Simulation summary

| formula | space group | theory | remark | result |
|---|---|---|---|---|
| rhombohedral AgCdI3 | R-3, rhombohedral | DFT-HSE06 | - | net magnetic moment 0.00 μB per formula unit |
| B2 TiCo | Pm-3m, cubic | DFT-r2SCAN | - | total spin moment per formula unit 0.89 μB |
| zircon-type ScAsO4 | I4_1/amd, tetragonal | DFT-r2SCAN | - | magnetic moment 0.00 μB per formula unit |
| monoclinic CoNiCu4 | Cm, monoclinic | DFT-PBEsol | another spin order may be lower | total spin moment per formula unit 1.69 μB |